First-principles data

crystal; space group; functional; result
Lu2SbS3I3; P21/m; r2SCAN+D4; "unit cell volume (Z = 2) 601.9 Å³; volume per atom 33.44 Å³"
YbAgBi; P63mc; PBEsol; "unit cell volume 149.9 Å³; number of atoms in the cell 6"
Li2AuSn; F-43m; PBEsol+D3(BJ); "volume of the unit cell (16 atoms) 254.8 Å³; volume per atom 15.92 Å³"
Al2GaP2As; Cm; PET-OMat-S (machine-learned potential); "unit cell volume 522.2 Å³; number of atoms in the cell 24"